DFT results

DFT-PBEsol run on Ga3Al2N4P (space group No. 160), under biaxial strain of +1% in the (10-10) plane finished: lowest optical phonon at the zone centre (negative if imaginary) = 64.74 cm⁻¹
DFT-r2SCAN run on Y3PdGa12 (space group No. 123) finished: interband ε2 (0.5 eV) = 127, interband ε2 (0.75 eV) = 75, interband ε2 (1 eV) = 50, interband ε2 (1.25 eV) = 41, interband ε2 (1.5 eV) = 40, interband ε2 (2 eV) = 29
r2SCAN with HSE06 band edges run on CaZnSi2O6 clinopyroxene, missing Si atom finished: unpaired electrons (charge -4) = 0.00
DFT-r2SCAN run on PdSbO4 (space group No. 65) finished: plasma frequency = 3.17 eV, rms Fermi velocity = 4.88 ×10⁵ m/s, resistivity times mean free path = 24.6 ×10⁻¹⁶ Ω m², lowest plasma frequency = 1.85 eV, highest plasma frequency = 4.47 eV, resistivity times mean free path along best axis = 13.6 ×10⁻¹⁶ Ω m²
r2SCAN+rVV10 shifted to the HSE06 gap run on Cs2CuBr4 (cesium tetrabromocuprate(II)) (space group No. 62) finished: computed onset above band gap = 0.05 eV, onset of direct absorption at 10 per μm = 2.03 eV, direct absorption at 589 nm = 10 per μm, efficiency of an ideal solar cell 0.5 μm thick by direct absorption = 22.4 %
DFT-r2SCAN run on Mn5Ni (space group No. 189) finished: density = 8.907 g/cm³, mean distance to the nearest neighbour = 2.425 Å, lattice constant a = 4.276 Å, lattice constant c = 3.926 Å, mean distance from the Ni site to its 12 nearest neighbours = 2.448 Å
HLE16 run on AgCuIn2Se4 (space group I-42m), (100) surface, 5.9 Å film finished: surface ionization energy = 6.73 eV
r2SCAN+U+rVV10 shifted to the HSE06 gap run on TlBaFe2Br8 (space group No. 1) finished: refractive index at long wavelengths = 1.94, electronic permittivity = 3.75, refractive index at 589 nm = 2.11, birefringence at long wavelengths = 0.065, birefringence at 589 nm = 0.173, onset of direct absorption at 1 per μm = 1.60 eV
DFT-r2SCAN run on CaZrNbIr2 (space group No. 119) finished: quadrupole coupling size (Zr) = 50.1 MHz, highest NQR line (Zr) = 15.0 MHz, field gradient Vzz (Nb) = 8.35 ×10²¹ V/m², field gradient's asymmetry (Nb) = 0.00, quadrupole coupling size (Nb) = 64.6 MHz, highest NQR line (Nb) = 10.8 MHz
DFT-HSE06 run on FeGa3 (iron trigallide) (space group No. 136) finished: computed least direct gap = 1.54 eV, computed band gap with spin-orbit coupling = 0.96 eV
DFT-r2SCAN run on BaAcF5 (space group No. 15) finished: mean Bader basin volume (Ba) = 24.2 Å³, mean Bader basin volume (Ac) = 20.6 Å³, mean Bader basin volume (F) = 15.4 Å³
PET-MAD-S 1.6 (machine-learned potential) run on In3PSb2 (space group P3m1) finished: lowest optical phonon at the zone centre (negative if imaginary) = 33.21 cm⁻¹